formula; symmetry; method; remark; result
Co₆FeMn; I4/mmm; MEAM (force field); -; "volume of the conventional unit cell (16 atoms) 180.0 Å³; volume per atom 11.25 Å³"
InGaSb2; P3m1; RPBE; -; "unit cell volume 137.0 Å³; number of formula units Z 1; volume per atom 34.26 Å³"
L21 AlZrCo₂; -; r2SCAN meta-GGA; -; cell volume (16 atoms) 224.8 Å³
Y2Cu3Zn; R-3m; DFT (PBEsol); -; "unit cell volume (hexagonal axes) 303.0 Å³; number of formula units Z 3; volume per atom 16.83 Å³"
Han purple (CuBaSi₂O₆); I4/mmm; r2SCAN+U; -; "cell volume V (40 atoms) 556.0 Å³; volume per atom 13.90 Å³"
Mg₃YSrLiN₄; P2₁/m; r2SCAN meta-GGA; -; unit cell volume (20 atoms) 264.4 Å³
ZnV2O4; Fd-3m; r2SCAN+rVV10; not the ground state; "unit cell volume (56 atoms) 583.0 Å³; volume per atom 10.41 Å³"
La8As5S3; R-3m; r2SCAN meta-GGA; -; "cell volume V (hexagonal axes) 1354 Å³; number of formula units Z 3; volume per atom 28.21 Å³"
GaCa₂Li; Fm-3m; HSE06 hybrid DFT; -; unit cell volume (Z = 4) 424.3 Å³
WHfSe₅; I4mm; PET-OMat-S (machine-learned potential); -; "volume of the conventional unit cell 571.1 Å³; number of atoms in the cell 14"
GaIr₅NiFe₅; P1; DFT (PBEsol); not the ground state; unit cell volume (12 atoms) 150.3 Å³
SrCO₃; C2/m; DFT (PBEsol); -; "cell volume V 266.7 Å³; number of formula units Z 4"